Computed values

## PtPd6Ag2 (#12)
TM results
density of states within about 0.2 eV of the Fermi level: 1.445 states/eV per atom